DFT results

crystal, space group, case, method, remark, result
BaS3 (barium trisulfide), "P-42_1m, tetragonal", (101) face, the study of adsorption in HSE06+D4 (starting from r2SCAN+rVV10's structures), -, hydrogen adsorption energy E_ads at the HSE06-D4 level 0.29 eV
Zn2Au3Y(0001) slab, "P-3m1, trigonal", -, the study of adsorption in HSE06+D4 (starting from r2SCAN's structures), -, hydrogen adsorption energy E_ads at the HSE06-D4 level 0.01 eV; E_ads of CO (HSE06+D4) -0.56 eV; hydrogen adsorption energy minus CO adsorption energy from HSE06 with the D4 dispersion correction 0.57 eV
LiZr2N3, Cmcm, (001) surface, the study of adsorption in HSE06+D4 (starting from r2SCAN's structures), at this coverage, hydrogen adsorption energy E_ads at the HSE06-D4 level -0.25 eV